Computed values

With r2SCAN+rVV10, we obtain for C4H10Co2Cs2O12P4 (P21/c, monoclinic) a cell volume V of 821.4 Å³ and a number of formula units Z of 2.
Calculations on Se2Te6Ti3W (P3m1, trigonal) with rev-vdW-DF2 yield a cell volume V of 303.4 Å³ and a number of atoms in the cell of 12.
Calculations on GaLaZn (Pnma, orthorhombic) with r²SCAN yield a cell volume V (Z = 4) of 270.7 Å³ and a volume per atom of 22.56 Å³.
With GGA-PBEsol, we obtain for AlN4Sc3 (Pmmn, orthorhombic) a cell volume V of 168.1 Å³ and a number of formula units Z of 2.
With r²SCAN, we obtain for Ta4Nb12C15 (P3m1) a cell volume V (Z = 1) of 356.5 Å³ and a volume per atom of 11.50 Å³.
Calculations on GePtTi (P-43m, cubic) with PET-OMat-S (machine-learned potential) yield a cell volume V of 225.5 Å³ and a number of formula units Z of 4.
With PET-OMAD-S (machine-learned potential), we obtain for WC-type NNb (P-6m2, hexagonal) a cell volume V of 21.34 Å³ and a number of atoms in the cell of 2.
With r2SCAN+SOC, we obtain for Ag2GaTi3 (P4/mmm, tetragonal) a cell volume V of 97.95 Å³ and a number of formula units Z of 1.
With r²SCAN, we obtain for Cu3O3Si (P1, triclinic) a cell volume V of 860.3 Å³ and a number of atoms in the cell of 70.
With PBE+D2, we obtain for rocksalt MgSe a cell volume V (Z = 4) of 163.5 Å³ and a volume per atom of 20.43 Å³.
Calculations on BCo2 (I4/mcm, tetragonal) with LDA yield a cell volume V of 97.51 Å³ and a number of atoms in the cell of 12.
Calculations on InO6Pb2Sr (Fm-3m, cubic) with GGA-PBEsol yield a cell volume V (Z = 4) of 637.9 Å³.